According to r2SCAN with HSE06 band edges, F on the S site (F_S) in Cu₂CdGeSe₂S₂ (C2, monoclinic) (under the most favorable growth conditions for the defect) has a ΔE_f(q = +1) with the Fermi energy at the VBM of 0.57 eV and a ΔE_f(q = -1) with the Fermi energy at the VBM of 2.25 eV. At the r2SCAN level, SrGa₂Al₄ (Cmmm, orthorhombic) shows a Ga quadrupolar coupling constant C_Q (absolute value) of 9.77 MHz and a highest Ga NQR frequency of 5.15 MHz.